TiO(SO4)·H2O in P212121 was studied in r2SCAN, where its specific heat capacity at constant volume c_V (T = 298 K) equals 0.832 J/g·K.

Th2CH2 in P-3m1 was studied in r2SCAN, where its L* value equals 67, its CIE 1976 a* coordinate equals 5, its b* equals 11 and its CIELAB chroma C* equals 12.

Ba2 Bi1 In1 Se5 in Cmc21 was studied in r2SCAN+D3, where its calculated minimum direct band gap equals 1.69 eV.

YIrGe in Pnma was studied in r2SCAN, where its real relative permittivity (n² − k²) at 633 nm equals 7.1 and its imaginary dielectric function ε_2(633 nm) equals 13.

monoclinic germanium phosphide was studied in HSE06 + spin-orbit coupling, where its Seebeck coefficient along the maximum-conductivity direction at zero doping and T = 600 K equals 604 μV/K, its Seebeck coefficient along the maximum-conductivity direction at zero doping and T = 900 K equals 385 μV/K, its undoped Seebeck coefficient along the second-best conducting direction at 600 K equals -307 μV/K, its undoped Seebeck coefficient along the second-best conducting direction at 900 K equals -212 μV/K, its intrinsic S at T = 600 K along the principal axis with the smallest σ equals -957 μV/K and its intrinsic S at T = 900 K along the principal axis with the smallest σ equals -747 μV/K.

Within r2SCAN, CrMnRh2 in P4/mmm (remark: metallic, and in good metals electrons carry most of the heat) is found to have a K/μ of 1.81, a longitudinal speed of sound of 5.61 km s⁻¹, a shear-wave speed c_s of 3.17 km s⁻¹, a mean sound velocity v_m of 3.52 km s⁻¹, a Debye temperature θ_D of 439 K and a minimum lattice thermal conductivity of 1.2 W/mK.

Within r2SCAN+D4, Tl4Nb2S11 in P-1 is found to have a calculated E_gap of 1.38 eV.

F6 Fe1 V1 in R-3 (at a temperature of 600 K) was studied in r2SCAN+U, where its force from third-order IFCs as % of that from second-order IFCs at classical thermal displacements equals 27, its percent 4-phonon contribution to τ⁻¹ of heat-carrying phonons equals 18 and its 100 × κ_C/(κ_P + κ_C) equals 18.

Co2AlSi in Fm-3m (+1.6% biaxial strain in the (110) plane) was studied in PBEsol, where its volume per atom equals 11.0 Å^3/atom.

Within r2SCAN, Al1 Mn1 S2 Sc1 Se2 in P1 (remark: doubtful) is found to have a directionally averaged hole effective mass (harmonic mean) of 1.845 m0.

Within r2SCAN+rVV10, La4 N2 Se1 Te2 in C2/m (at a temperature of 300 K) is found to have a κ_ph ∥ a of 2.2 W/mK, a lattice thermal conductivity κ_l in the b direction of 4.5 W/mK and a LTC along the c-axis of 1.8 W/mK.

BaC2 in C2/m (on the lattice of CaC2) was studied in r2SCAN (remark: doubtful: a control may not isolate what it is meant to, or may not be quite as described), where its frequency of the lowest Γ-point optical mode (negative values denote imaginary frequencies) equals 39.43 cm⁻¹ and its mean high-frequency relative permittivity equals 5.319.